Simulation summary

Q: What does r2SCAN give for Cu1 K1 Rb1 Se4 V1 (F222)?
A: The unit cell volume is 1845 Å³, the number of formula units Z is 8 and the volume per atom is 28.83 Å³.

Task: estimate the r2SCAN result for silver fluoride (Pm$\bar{3}$m).
Answer: unit cell volume 26.35 Å³ and number of atoms in the cell 2

Task: estimate the r2SCAN result for CuNbO3 (C2/m).
Answer: unit cell volume (40 atoms) 551.2 Å³

Task: estimate the PET-OMat-S (machine-learned potential) result for Hf1 Pt1 Si2 (Pmc2$_1$).
Answer: unit cell volume 132.9 Å³ and number of formula units Z 2